- L12 lanthanum tristannide: DFT (PBE) unit cell volume 111.6 Å³, number of formula units Z 1
- In<sub>5</sub>N<sub>2</sub>P<sub>2</sub>As (R3m, #160): DFT-LDA cell volume V (hexagonal axes, 30 atoms) 636.3 Å³
- C<sub>3</sub>H<sub>5</sub>N (Pnma, #62): r²SCAN+rVV10 volume of the conventional unit cell 328.7 Å³, number of atoms in the cell 36
- TiHf<sub>5</sub>C<sub>6</sub> (C2/m, #12): DFT (r2SCAN) volume of the conventional unit cell (Z = 2) 291.1 Å³
- Pt<sub>2</sub>LaSrAs<sub>2</sub> (P-3m1, #164): DFT (r2SCAN) conventional cell volume (Z = 1) 138.9 Å³
- In3Al2P4As (R3m): DFT (PBEsol) conventional cell volume (hexagonal axes, 30 atoms) 714.8 Å³
- B2AsP (P-4m2): PET-OMat-S (machine-learned potential) volume of the unit cell 51.36 Å³, number of formula units Z 1, volume per atom 12.84 Å³
- WO<sub>3</sub> (tungstic oxide) (Pm-3m, #221): PET-OMAD-S (machine-learned potential) conventional cell volume 55.13 Å³, number of atoms in the cell 4, volume per atom 13.78 Å³
- FeMnCuK<sub>2</sub>S<sub>4</sub> (P4<sub>2</sub>22, #93): DFT (r2SCAN) cell volume V 389.2 Å³, number of atoms in the cell 18
- WMnBr<sub>4</sub> (C2, #5): r²SCAN+U+rVV10 conventional cell volume (24 atoms) 705.4 Å³
- SrLa3Mn3AlSi4B12 (P1): DFT (r2SCAN) cell volume V 328.8 Å³, number of formula units Z 1
- Zr<sub>2</sub>SnCGe<sub>2</sub> (I-4m2, #119): DFT (PBE) unit cell volume (Z = 2) 290.9 Å³
- ZnCu<sub>2</sub>Br<sub>4</sub> (I-42m, #121): BLYP unit cell volume 406.5 Å³, number of atoms in the cell 14
- GaSc<sub>5</sub>N<sub>6</sub> (P2/m, #10): SevenNet-l3i5+D3(BJ) (machine-learned potential) volume of the unit cell (12 atoms) 131.9 Å³
- Al<sub>2</sub>CaSiN<sub>4</sub> (P3<sub>1</sub>21, #152): DFT (r2SCAN) volume of the conventional unit cell (24 atoms) 267.4 Å³, volume per atom 11.14 Å³
- IrFeMg (P4/nmm, #129): DFT (r2SCAN) conventional cell volume (Z = 2) 90.54 Å³